{"formula": "CuInS2", "sg": "C2/m, No. 12", "xc": "GGA-PBEsol", "unit cell volume (8 atoms) [Å³]": 179.6}
{"formula": "Nb2Mn2FeSi", "sg": "C2/m, No. 12", "xc": "r²SCAN", "unit cell volume (Z = 2) [Å³]": 163.0}